DFT results

* CuInTe2 (I-42d): r2SCAN meta-GGA volume of the unit cell (16 atoms) 485.0 Å³
* Sb2S2Te (R3m): r2SCAN+D3(BJ) conventional cell volume (hexagonal axes) 400.9 Å³, number of atoms in the cell 15
* Ti4SiSn (C2/m): r2SCAN meta-GGA conventional cell volume 201.5 Å³, number of formula units Z 2, volume per atom 16.79 Å³
* CsK2ScV2O8 (P-3m1): PET-OMat-S+D3(BJ) (machine-learned potential) volume of the conventional unit cell 228.2 Å³, number of atoms in the cell 14, volume per atom 16.30 Å³
* Cu2CdTiS4 (I-42m): DFT-LDA unit-cell volume 302.4 Å³, number of formula units Z 2
* YScTe4 (C2): PET-OMAD-S (machine-learned potential) volume of the conventional unit cell 332.2 Å³, number of atoms in the cell 12
* zinc-blende InSb (F-43m): r2SCAN+rVV10 cell volume (8 atoms) 278.2 Å³
* Sb8Se9S3 (P-1): HSE06+D3 unit cell volume 1005 Å³, number of formula units Z 2, volume per atom 25.12 Å³
* Li3Ga2 (R-3m): PET-OMat-S (machine-learned potential) volume of the unit cell (hexagonal axes) 226.9 Å³, number of atoms in the cell 15
* In2GaAlS6 (P-6m2): RPBE+D3 cell volume 213.1 Å³, number of formula units Z 1
* ZrSiTe (P4/nmm): r2SCAN+rVV10 cell volume V (Z = 2) 134.0 Å³, volume per atom 22.33 Å³
* MnV4S8 (F-43m): r2SCAN meta-GGA volume of the unit cell 949.5 Å³, number of formula units Z 4
* Sr2Hg (I4/mmm): r2SCAN+rVV10 unit-cell volume (6 atoms) 228.3 Å³, volume per atom 38.05 Å³
* CaLaSi2 (Cmcm): HSE06 hybrid DFT volume of the unit cell 397.8 Å³, number of atoms in the cell 16
* wurtzite CuCl: PBE+D3(BJ)+U conventional cell volume 76.80 Å³, number of formula units Z 2
* TiAgAl (Immm): r2SCAN meta-GGA unit cell volume 197.2 Å³, number of formula units Z 4